Simulation summary

We ran DFT (PBEsol) on Hf4 Mn5 Zr1 (space group P4/mmm, tetragonal) (remark: doubtful: the cell isn't fully relaxed) and found that its unit cell volume is 151.8 Å³ and its number of formula units Z is 1.
When Ca1 Cl6 K2 Pb1 (space group Fm-3m, cubic) is calculated with HSE06 hybrid DFT, the unit cell volume is 1353 Å³ and the number of atoms in the cell is 40.
We ran vdW-DF3-opt2 on goslarite (ZnSO4·7H2O) and found that its unit cell volume (108 atoms) is 942.8 Å³.
When As4 Mg3 Ni3 (space group P-43m, cubic) is calculated with DFT (PBEsol), the volume of the unit cell is 180.4 Å³, the number of atoms in the cell is 10 and the volume per atom is 18.04 Å³.
When Cd1 S4 Zn3 (space group Amm2, orthorhombic) is calculated with PBE+D4, the conventional cell volume is 352.9 Å³ and the number of formula units Z is 2.
We ran r2SCAN meta-GGA on Ca2CuAl4Ge2 (space group I4/mmm) and found that its volume of the unit cell is 349.7 Å³ and its number of formula units Z is 2.
We ran r2SCAN meta-GGA on Co3 N5 Sr3 (space group P-1, triclinic) and found that its unit cell volume is 315.0 Å³ and its number of atoms in the cell is 22.
When Au (space group Fm-3m) is calculated with EAM (force field), the cell volume (4 atoms) is 67.92 Å³.
When Cr1 La1 Ru1 Si2 (space group I-4m2, tetragonal) is calculated with DFT (PBEsol), the volume of the conventional unit cell is 172.8 Å³ and the number of formula units Z is 2.
When Se5 Ta1 V1 (space group Pmn21, orthorhombic) is calculated with HSE06+D3, the unit-cell volume (14 atoms) is 439.1 Å³.
When As1 Ge2 Sb1 Te5 (space group P3m1, trigonal) is calculated with optB88-vdW, the volume of the unit cell (Z = 1) is 275.2 Å³.
When Bi1 In1 Ni1 (space group P63mc, hexagonal) is calculated with PET-OMat-S (machine-learned potential), the conventional cell volume is 137.2 Å³ and the number of atoms in the cell is 6.